Calculated properties

r²SCAN+rVV10 predicts that Tl2ReBr2F4 [C2/m, No. 12] has a magnetic moment of 0.00 μB per formula unit. r²SCAN+U gives Mg2MnWO6 [R3, No. 146] a total magnetic moment of 0.00 μB per formula unit. r²SCAN+U gives zinc-blende SrO a M_tot per f.u. of 0.00 Bohr magnetons. r²SCAN gives Lu2Sc6MgIr9 [R-3, No. 148] a total magnetic moment of 0.00 μB/formula unit.